DFT results

Compound  Space group  Theory  Result
Bi3SbS4Br4  P1, triclinic  PET-OMAD-S+D3(BJ) (machine-learned potential)  conventional cell volume 300.6 Å³; number of atoms in the cell 12
Hf2CuGe2  C2/m, monoclinic  r²SCAN  conventional cell volume 334.0 Å³; number of atoms in the cell 20
Gd5P7  C2/m  r²SCAN  conventional cell volume 534.0 Å³; number of atoms in the cell 24
C6H12S2  P-1  r²SCAN+D3(BJ)  conventional cell volume (40 atoms) 396.2 Å³